First-principles data

crystal, symmetry, system, functional, "PL FWHM (300 K, hole capture, initial charge 0) [eV]"
HfZrO4 (hafnium zirconate), P2_1, "F at the O position, on the 2a site, fractional coordinates 0.43, 0.14, 0.37", hybrid DFT (HSE06), 0.62